Calculated properties

r²SCAN+U run on GaCrMoO6 in P42nm, at 600 K finished: lattice thermal conductivity along the a axis within a single 100 nm grain = 3.8 W/(m·K), grain-interior phonon thermal conductivity parallel to b at 100 nm grain size = 3.8 W/(m·K), lattice contribution to the thermal conductivity along c within one grain of size 100 nm = 3.4 W/(m·K)
DFT-r2SCAN run on Pr2TiO5 (praseodymium titanium oxide) in Pnma, calculated at 300 K finished: lattice thermal conductivity along the a axis within a single 100 nm grain = 2.4 W/(m·K), grain-interior phonon thermal conductivity parallel to b at 100 nm grain size = 5.0 W/(m·K), lattice contribution to the thermal conductivity along c within one grain of size 100 nm = 2.0 W/(m·K)
r²SCAN+rVV10 run on ZnSnSbAs in I212121, calculated at 300 K finished: lattice thermal conductivity along the a axis within a single 100 nm grain = 5.2 W/(m·K), grain-interior phonon thermal conductivity parallel to b at 100 nm grain size = 5.0 W/(m·K), lattice contribution to the thermal conductivity along c within one grain of size 100 nm = 4.3 W/(m·K)
DFT-r2SCAN run on PrHo3S6 (praseodymium holmium sulfide) in P21/m, calculated at 300 K finished: lattice thermal conductivity along the a axis within a single 100 nm grain = 1.6 W/(m·K), grain-interior phonon thermal conductivity parallel to b at 100 nm grain size = 3.2 W/(m·K), lattice contribution to the thermal conductivity along c within one grain of size 100 nm = 2.1 W/(m·K)
DFT-r2SCAN run on Ca2PF in Pmmn, calculated at 300 K finished: lattice thermal conductivity along the a axis within a single 100 nm grain = 5.3 W/(m·K), grain-interior phonon thermal conductivity parallel to b at 100 nm grain size = 6.0 W/(m·K), lattice contribution to the thermal conductivity along c within one grain of size 100 nm = 3.9 W/(m·K)
r²SCAN+rVV10 run on defect chalcopyrite MgGa2Se4, calculated at 300 K finished: lattice thermal conductivity along the a axis within a single 100 nm grain = 3.1 W/(m·K), grain-interior phonon thermal conductivity parallel to b at 100 nm grain size = 3.1 W/(m·K), lattice contribution to the thermal conductivity along c within one grain of size 100 nm = 4.7 W/(m·K)
r²SCAN+rVV10 run on Ag3TaTe2Se2 in Cmm2, calculated at 300 K finished: lattice thermal conductivity along the a axis within a single 100 nm grain = 0.98 W/(m·K), grain-interior phonon thermal conductivity parallel to b at 100 nm grain size = 1.0 W/(m·K), lattice contribution to the thermal conductivity along c within one grain of size 100 nm = 1.0 W/(m·K)
r²SCAN+rVV10 run on Rb2MnP2S6 in P21/c, calculated at 300 K finished: lattice thermal conductivity along the a axis within a single 100 nm grain = 0.97 W/(m·K), grain-interior phonon thermal conductivity parallel to b at 100 nm grain size = 0.38 W/(m·K), lattice contribution to the thermal conductivity along c within one grain of size 100 nm = 0.56 W/(m·K)
DFT-r2SCAN run on La2OSe2 in P21/c, calculated at 300 K finished: lattice thermal conductivity along the a axis within a single 100 nm grain = 1.4 W/(m·K), grain-interior phonon thermal conductivity parallel to b at 100 nm grain size = 1.9 W/(m·K), lattice contribution to the thermal conductivity along c within one grain of size 100 nm = 1.8 W/(m·K)
DFT-r2SCAN run on SrSm2Al2O7 in I4/mmm, at 300 K finished: lattice thermal conductivity along the a axis within a single 100 nm grain = 5.8 W/(m·K), grain-interior phonon thermal conductivity parallel to b at 100 nm grain size = 5.8 W/(m·K), lattice contribution to the thermal conductivity along c within one grain of size 100 nm = 3.9 W/(m·K)
DFT-r2SCAN run on NaEr(PO4)F in C2/m, calculated at 300 K finished: lattice thermal conductivity along the a axis within a single 100 nm grain = 1.8 W/(m·K), grain-interior phonon thermal conductivity parallel to b at 100 nm grain size = 1.6 W/(m·K), lattice contribution to the thermal conductivity along c within one grain of size 100 nm = 1.6 W/(m·K)
r²SCAN+rVV10 run on Y3BiS6 (yttrium bismuth sulfide) in R-3, calculated at 600 K finished: lattice thermal conductivity along the a axis within a single 100 nm grain = 1.2 W/(m·K), grain-interior phonon thermal conductivity parallel to b at 100 nm grain size = 1.2 W/(m·K), lattice contribution to the thermal conductivity along c within one grain of size 100 nm = 1.2 W/(m·K)
r²SCAN+rVV10 run on ScAsS3 in Pnma, calculated at 300 K finished: lattice thermal conductivity along the a axis within a single 100 nm grain = 1.2 W/(m·K), grain-interior phonon thermal conductivity parallel to b at 100 nm grain size = 6.9 W/(m·K), lattice contribution to the thermal conductivity along c within one grain of size 100 nm = 0.61 W/(m·K)
DFT-r2SCAN run on PdInTaO6 (palladium indium tantalum oxide) in P42nm, calculated at 600 K finished: lattice thermal conductivity along the a axis within a single 100 nm grain = 5.1 W/(m·K), grain-interior phonon thermal conductivity parallel to b at 100 nm grain size = 5.1 W/(m·K), lattice contribution to the thermal conductivity along c within one grain of size 100 nm = 4.5 W/(m·K)
DFT-r2SCAN run on BaHfSi3O9 in P-6c2, at 600 K finished: lattice thermal conductivity along the a axis within a single 100 nm grain = 1.2 W/(m·K), grain-interior phonon thermal conductivity parallel to b at 100 nm grain size = 1.2 W/(m·K), lattice contribution to the thermal conductivity along c within one grain of size 100 nm = 1.7 W/(m·K)
r²SCAN+rVV10 run on RhGeTe3 in R-3, calculated at 300 K finished: lattice thermal conductivity along the a axis within a single 100 nm grain = 6.6 W/(m·K), grain-interior phonon thermal conductivity parallel to b at 100 nm grain size = 6.6 W/(m·K), lattice contribution to the thermal conductivity along c within one grain of size 100 nm = 0.60 W/(m·K)